DFT (r2SCAN) run on tetragonal Dy-Pd-Bi compound Dy5Pd2Bi (I4/mcm, tetragonal) finished: cell volume = 827.8 Å³, number of atoms in the cell = 32
r²SCAN+rVV10 run on monoclinic ClPmSe (P21/m, monoclinic) finished: cell volume = 167.9 Å³, number of atoms in the cell = 6
r²SCAN+U run on monoclinic rubidium nickel iron oxide (Rb2NiFeO4) (Pc, monoclinic) finished: cell volume = 267.8 Å³, number of atoms in the cell = 16
DFT (r2SCAN) run on monoclinic GeNa4Nb2O12Te (C2, monoclinic) finished: cell volume (Z = 2) = 530.8 Å³
CHGNet 0.3.0 (machine-learned potential) run on cubic titanium oxide (TiO2) (Fd-3m, cubic) finished: cell volume (Z = 8) = 593.8 Å³
HSE12 run on tetragonal Mn-Fe-Al-In compound Mn2Fe4Al3In3 (I4/mmm, tetragonal) (remark: doubtful: it relaxed to a cell whose proportions differ from the given one's by over 8%) finished: cell volume = 401.7 Å³, number of atoms in the cell = 24
PET-MAD-S 1.6 (machine-learned potential) run on Hf3InB (Pm-3m) finished: cell volume (5 atoms) = 96.35 Å³
WC run on monoclinic S2SeSn3 (C2/c, monoclinic) finished: cell volume = 587.0 Å³, number of atoms in the cell = 24, volume per atom = 24.46 Å³
RPBE run on D022 Al3Hf (I4/mmm, tetragonal) finished: cell volume = 141.9 Å³, number of formula units Z = 2
DFT-PBEsol run on monoclinic GaInPSb (Cm, monoclinic) finished: cell volume (16 atoms) = 430.5 Å³, volume per atom = 26.91 Å³
DFT (r2SCAN) run on rhombohedral calcium magnesium selenide (CaMgSe2) (R-3m, rhombohedral) finished: cell volume (hexagonal axes, 12 atoms) = 278.6 Å³
PET-OMat-S (machine-learned potential) run on monoclinic calcium hafnium platinum oxide (Ca2HfPtO6) (C2/m, monoclinic) finished: cell volume = 245.4 Å³, number of formula units Z = 2